[r2SCAN meta-GGA] rhombohedral aluminum carbide: band gap's slope at 300 K (by vibrations at a fixed lattice) = -0.37 meV/K, band gap's zero point shift (by vibrations at a fixed lattice) = -247 meV, band gap's shift at 300 K (by vibrations at a fixed lattice) = -303 meV